Simulation summary

Within PBE, Hf<sub>3</sub>O (space group R-3c, #167) is found to have a cell volume V (hexagonal axes, 24 atoms) of 414.6 Å³.